Calculated properties

crystal & space group & case & functional & remark & result & measured \\
\hline
CuInSi$_{2}$O$_{6}$ & R3, #146 & - & evGW0@r²SCAN & - & calculated band-gap energy 2.51 eV & - \\
CaCu$_{4}$Al$_{2}$ & I4/mmm, #139 & - & DFT (r2SCAN) & - & ħω_p (intraband, unscreened) 5.71 eV; minimum unscreened ħω_p over polarizations 5.04 eV; position of the lowest plasmon resonance 13.40 eV; plasmonic quality factor −ε$_{1}$/ε$_{2}$ at 633 nm 0.74; solar absorptivity of the opaque material 32 %; luminous transmittance of a 10 nm thick film 32 % & - \\
Mg$_{4}$PdPt$_{2}$Au & R-3m, #166 & - & DFT (r2SCAN) & - & ΔH$_{f}$ -0.78 eV atom⁻¹ & - \\
Mn$_{3}$SnGe$_{2}$ & P6/mmm, #191 & - & DFT (r2SCAN) & - & N(E$_{F}$) with SOC 0.44 per eV per atom & - \\
TaVFe2 & P4/mmm & - & DFT (r2SCAN) & - & volume magnetization μ$_{0M}$ 0.46 T; degree of spin polarisation at the Fermi energy 29 % & - \\
Mg$_{4}$GeTe$_{3}$S$_{2}$ & Cm, #8 & - & DFT (r2SCAN) & - & average distance from the Te site to its 6 nearest neighbors 2.964 Å & - \\
MnCr$_{2}$O$_{8}$ & P-1, #2 & - & r²SCAN+U & - & largest atom-resolved magnetic moment 2.52 μ_B; volume magnetization μ$_{0M}$ 0.00 T; magnetic energy difference ΔE = E$_{other}$ − E$_{FM}$ (lowest-energy other order) -7 meV per magnetic atom & - \\
Cr$_{2}$MnGe & Pmmn, #59 & - & DFT (r2SCAN) & - & ρ$_{calc}$ 6.69 g/cc; formation energy ΔE$_{cp}$ relative to the most competing phases 30 meV atom⁻¹; crystal binding energy relative to isolated atoms 3.57 eV atom⁻¹; N(E$_{F}$) 0.40 per eV per atom & - \\
LiV$_{6}$O$_{7}$ & R-3, #148 & - & DFT (r2SCAN) & - & incompressibility 184 GPa & - \\
La$_{2}$Be$_{2}$O$_{5}$ & C2/c, #15 & mobile electrons & HSE06 + spin-orbit coupling & - & thermopower at 600 K for a doping level of 1e+18 cm⁻³ -729 μV K⁻¹; thermopower at 600 K for a doping level of 1e+19 cm⁻³ -531 μV K⁻¹; thermopower at 600 K for a doping level of 1e+20 cm⁻³ -333 μV K⁻¹; thermopower at 600 K for a doping level of 1e+21 cm⁻³ -141 μV K⁻¹ & - \\
V$_{2}$Co$_{9}$Ni & P4/mmm, #123 & - & DFT (r2SCAN) & - & magnetic moment per atom 0.87 μB per atom & - \\
Ti$_{3}$V$_{2}$B$_{6}$ & Cmmm, #65 & - & DFT (r2SCAN) & - & 450 nm reflectance 50 %; 550 nm reflectance 49 %; 633 nm reflectance 49 %; 650 nm reflectance 50 % & - \\
GaSb(110) [F-43m]/AlSb(110) [F-43m] heterostructure & - & - & hybrid DFT (HSE06) & - & band offset VBM(GaSb) − VBM(AlSb) 0.43 eV & the interface of GaSb with AlSb: valence band offset = 0.4 eV (in size) \\
CaMg$_{6}$VO$_{8}$ & P4/mmm, #123 & neutral magnesium vacancy (Vac$_{\mathrm{Mg}}$) (site 3 of 3), 32-atom supercell & BLYP & doubtful & calculated largest E$_{g}$ near the Fermi energy 0.253 eV & - \\
TlAs2O6 & P-31m & - & DFT (r2SCAN) & - & dE_g/dP -81.8 meV/GPa; calculated V(dE_g/dV) 6.98 eV; calculated volume deformation potential of the minimum direct band gap 4.98 eV; bulk modulus (K) 85.3 GPa & - \\
InSbO4 & P21/c & electrons & HSE06 + spin-orbit coupling & - & thermopower at 300 K for a doping level of 1e+18 cm⁻³ -316 μV K⁻¹; thermopower at 300 K for a doping level of 1e+19 cm⁻³ -137 μV K⁻¹; thermopower at 300 K for a doping level of 1e+20 cm⁻³ -36 μV K⁻¹ & - \\
Sr$_{4}$H$_{7}$ & Pm, #6 & - & DFT (r2SCAN) & the magnetic order is undecided & magnetic moment per atom 0.09 μB per atom & - \\
Bi2CuVO7 & P-1 & - & DFT (r2SCAN) & - & electron band mass 2.10 mₑ & - \\
CsNiI$_{3}$ & P6$_{3}$/mmc, #194 & - & r²SCAN+U+rVV10 and HSE06 & - & frequency of the strongest IR mode 126 cm^-1; intensity of the strongest IR band 141 km/mol; total IR intensity 306 km/mol; highest infrared-active longitudinal optical mode frequency 169 cm^-1 & - \\
CrIn$_{2}$SbO$_{8}$ & Cmmm, #65 & - & DFT (r2SCAN) & - & lowest optical-branch frequency at the BZ center (negative for an imaginary mode) 73.34 cm^-1 & - \\
CsMn(PO$_{4}$)$_{2}$ & C2/m, #12 & - & r²SCAN+U & - & mean net atomic charge of Cs from Bader analysis 0.93 e; mean net atomic charge of Mn from Bader analysis 2.15 e; mean net atomic charge of P from Bader analysis 3.88 e; mean net atomic charge of O from Bader analysis -1.35 e & - \\
Ce$_{7}$FeBr$_{12}$ & R-3, #148 & - & r²SCAN+rVV10 & - & hole effective mass along [001] 2.0 mₑ & - \\
Cs2SnCl4 & Fmm2 & - & r²SCAN+rVV10 & - & incompressibility 18 GPa & - \\
cotunnite-type CaH2 & Pnma & - & DFT (PBE) & - & ΔH$_{f}$ -0.56 eV atom⁻¹ & formation enthalpy = -181.5 kJ/mol, or -0.627 eV/atom (single crystal, 298 K) \\